First-principles data

monoclinic Zn₃SeS₂ (Cc), N substituting for Se (N(Se)), growth conditions giving the lowest defect formation energy / r2SCAN with HSE06 band edges / formation energy with Fermi level in mid gap 1.65 eV
tetragonal Mg₄Sc₅Al (P4/mmm), neutral Sc antisite on the Al site (Sc(Al)), periodic cell with 40 atoms / r2SCAN / density of states within about 0.4 eV of the Fermi level 0.987 states/eV per atom
fluoro-tremolite Ca₂Mg₅Si₈O₂₂F₂ / r2SCAN / energy above hull 0.0 meV/atom / cohesive energy 6.13 eV/atom / density 3.01 g/cm³ [measured: density 3.018 g/cm³ (fluor-tremolite, 293 K, X-ray)]
Mg2Cd2Hg2TeS5 (C2) / r2SCAN (remark: without LO-TO splitting) / highest zone-center phonon 338 cm-1
2H-MoS2 (P63/mmc), Mo vacancy / HSE06 (remark: v_Mo(-3) may not be converged; shallow levels aren't counted) / lowest stable charge -3 e
crystalline MoTaC₂/Al₂O₃ gate stack, interfacial oxygen 2 nm⁻² / r2SCAN (remark: a learned potential made the glass) / work function of the parted electrode 5.551 eV / unrelaxed work of separation 2.326 J/m²
tetragonal chalcocite (Cu₂S) / r2SCAN / shear modulus 32.2 GPa / Young's modulus 87.4 GPa / Poisson ratio 0.36 / density 6.05 g/cm³ / hydrostatic bulk modulus 102 GPa / universal anisotropy index 0.29 [measured: density 5.93 g/cm³ (tetragonal, quenched high-pressure form, specific gravity)]
monoclinic Ca₂HfTiO₆ (P2₁/c), temperature: 300 K / r2SCAN / frequency below which heat is carried (50%) 75 cm-1 / frequency below which heat is carried (90%) 247 cm-1
tetragonal Ni₄Zn₃Al (I4/mmm), at 5 GPa / r2SCAN / lattice constant a 3.756 Å / lattice constant c 12.81 Å / density 8.415 g/cm³ / mean distance to the nearest neighbour 2.462 Å / shortest distance from Al to its first shell of neighbours 2.458 Å / longest distance from Al to its first shell of neighbours 2.656 Å
tetragonal MgPd₅P (P4/mmm), Cu as a dilute alloying solute / r2SCAN (remark: it replaces Pd) / heat of solution at saturation -0.12 eV / change of volume -2.9 Å³ per solute atom
tetragonal K₂HgO₂ (I4/mmm) / r2SCAN / energy above hull 0.0 meV/atom / cohesive energy 2.77 eV/atom / density 4.87 g/cm³ / formation energy with spin-orbit coupling -1.211 eV/atom
monoclinic La₂Pt (C2/m) / r2SCAN / net spin moment (with spin-orbit coupling) 0.49 μB per formula unit
ScAg3As2O8 (C2/m), N substituting for O (site 1 of 3), 1 in 16 / r2SCAN+rVV10 / calculated widest gap near the Fermi level 0.562 eV / calculated gap between filled and empty levels 0.562 eV
orthorhombic TlI₃ (Pnma) / r2SCAN+rVV10 / hole mass (along c) 0.73 m_e / hole mass (along a) 1.3 m_e / hole mass (along b) 2.6 m_e
orthorhombic LaZn₂Ga (Amm2) / r2SCAN / states at the Fermi level 0.34 per eV per atom
FePt(001)/PbS(100) stack / r2SCAN+rVV10 / shortest distance across 2.26 Å
triclinic GdRuO₄ (P-1), temperature: 300 K / r2SCAN / median speed (heat carriers along the worst direction) 1.6 km/s / median lifetime (heat carriers along the worst direction) 9.2 ps
cubic MgCr₂Te₄ (Fd-3m) / r2SCAN+rVV10 / shear modulus 22.0 GPa / Young's modulus 58.1 GPa / Poisson ratio 0.32 / density 5.48 g/cm³ / hydrostatic bulk modulus 54.7 GPa / universal anisotropy index 0.58
tetragonal BaCuTeF (P4/nmm) / r2SCAN / density 6.27 g/cm³ / energy above competing phases -10 meV/atom / cohesive energy 4.41 eV/atom
orthorhombic AgTaS₃ (Cmcm) / r2SCAN + SOC (remark: The undoped crystal's own electrons and holes change the coefficient by 10 μV/K or more up to 10¹⁹ per cm³ at 300 K, up to 10²⁰ at 600 K and up to 10²⁰ at 900 K, and the second set's often at heavier doping and lower temperature too. Those values hang on the gap, and on giving electrons and holes the same relaxation time. r2SCAN usually makes a gap too narrow. HSE06 gives these bands a gap of 0.41 eV) / undoped conductivity over relaxation time (300 K) 0.75 ×10¹⁸ per Ω m s / undoped conductivity over relaxation time (600 K) 2.3 ×10¹⁸ per Ω m s / undoped conductivity over relaxation time (900 K) 4.4 ×10¹⁸ per Ω m s
monoclinic Na₄Fe₂O₅ (P2₁/c) / r2SCAN+U / elastic constant (C44) 29.8 GPa / elastic constant (C55) 34.8 GPa / elastic constant (C66) 38.1 GPa / elastic constant (C15) 6.2 GPa / elastic constant (C25) -8.4 GPa / elastic constant (C35) 13.4 GPa
monoclinic ZnSnO₂ (C2/m), holes / HSE06 + SOC / Seebeck coefficient at 900 K (doping 1e+18 per cm³) 803 μV/K / Seebeck coefficient at 900 K (doping 1e+19 per cm³) 605 μV/K / Seebeck coefficient at 900 K (doping 1e+20 per cm³) 407 μV/K / Seebeck coefficient at 900 K (doping 1e+21 per cm³) 214 μV/K
Ni₃P(110)/BaZrO₃(100) / r2SCAN+rVV10 with HSE06 band edges (remark: this method failed a lab check: a barrier's change between two metals on one substrate) / electron barrier 1.46 eV / hole barrier 3.22 eV
tetragonal Sc₄Pd₄Pt₅ (I4/m) / r2SCAN / electrons per atom (filled shells, Sc 3d) 1.8 / band centre from the Fermi level (filled shells, Sc 3d) -2.97 eV / electrons per atom (filled shells, Pd 4d) 9.3 / band centre from the Fermi level (filled shells, Pd 4d) -2.91 eV / electrons per atom (filled shells, Pt 5d) 9.0 / band centre from the Fermi level (filled shells, Pt 5d) -3.46 eV